Computed values

MnIn [P6/mmm] by SevenNet-0 (machine-learned potential) -> volume of the unit cell (Z = 3) 118.5 Å³
CdSn5O6 [Pm] by r2SCAN+D3(BJ) -> cell volume 204.2 Å³, number of formula units Z 1
Hg2AsI [R-3m] by DFT (PBE) -> unit cell volume (hexagonal axes) 346.2 Å³, number of atoms in the cell 12
Au2In6Sn [P-3m1] by SevenNet-0 (machine-learned potential) -> cell volume V 487.3 Å³, number of formula units Z 2, volume per atom 27.07 Å³
Pb4C3Ge [Pmm2] by DFT-LDA -> cell volume (Z = 1) 163.6 Å³, volume per atom 20.45 Å³
Mg2ScZn [P4mm] by DFT (PBEsol) -> cell volume V (4 atoms) 80.28 Å³
Ca2Fe12P7 [P-6] by DFT (r2SCAN) -> conventional cell volume (Z = 1) 273.4 Å³
NbAgIn [Cmcm] by PET-OMat-S (machine-learned potential) -> unit cell volume (Z = 4) 231.7 Å³, volume per atom 19.31 Å³
Ta2NbS6 [P6_3/mcm] by DFT (PBE) -> cell volume V 405.9 Å³, number of formula units Z 2
Lu3Ir3Ga8 [Immm] by DFT (r2SCAN) -> volume of the unit cell (28 atoms) 487.8 Å³
Ba3Au2Zn2As4 [P-3m1] by BLYP -> unit cell volume (Z = 1) 313.3 Å³
Ta2Ru3In [P4/mmm] by hybrid DFT (HSE06) -> unit cell volume 94.82 Å³, number of formula units Z 1